trigonal CrGaV in P3m1 | r2SCAN (remark: The state that began with all its spins parallel has lost its moments, and lies 63 meV per spin above this order in r2SCAN, which is far less than parallel spins do in the model. So its spins don't follow the model, and none of these values can be relied on) | mean combined spin moment of each V atom and the polarization it induces: 1.48 μB | mean combined spin moment of each Cr atom and the polarization it induces: 1.94 μB
tetragonal MgMnO6U in P4_2nm | HSE06 | size of the largest magnetic moment inside any manganese atomic sphere: 2.65 μB